DFT results

We ran DFT (PBEsol) on Hf$_3$Sc$_2$C$_4$P (R3m, No. 160) and found that its cell volume (hexagonal axes, 30 atoms) is 399.0 Å³.